Crystal & Symmetry & System & Functional & Surface ionization energy [eV] \\
\hline
MoO(PO$_{4}$) & Cc, monoclinic & (010) surface plane, terminated by 2 O (out of MoO$_{2}$) over Mo (out of MoO$_{2}$) and O, from the bulk band edges & HSE06 & 7.60 \\
AgOF(010) surface & P$\bar{1}$, triclinic & terminated by F over Ag, from the bulk band edges & r2SCAN & 5.91 \\